| crystal | symmetry | functional | result |
|---|---|---|---|
| trigonal FePtNi$_2$ | No. 164 | r2SCAN | unit cell volume 49.64 Å³; number of formula units Z 1 |
| monoclinic AgAu$_3$S$_2$ | No. 12 | PET-OMAD-S (machine-learned potential) | unit cell volume 503.5 Å³; number of atoms in the cell 24 |
| hcp zinc metal | - | r2SCAN | unit cell volume (2 atoms) 29.18 Å³ |
| orthorhombic HfMnCo | No. 74 | r2SCAN | unit cell volume 176.3 Å³; number of atoms in the cell 12 |
| tetragonal AlTlBi$_2$ | No. 122 | MS-B86bl | unit cell volume (16 atoms) 588.3 Å³; volume per atom 36.77 Å³ |
| orthorhombic SrYAgTe$_3$ | No. 63 | r²SCAN+SOC | unit cell volume 749.9 Å³; number of atoms in the cell 24 |
| hexagonal Mn$_6$BGe$_2$ | No. 189 | r2SCAN | unit cell volume (9 atoms) 115.2 Å³ |
| tetragonal Ba$_2$Ga$_4$AlGe$_3$ | No. 115 | r2SCAN | unit cell volume (Z = 1) 229.7 Å³ |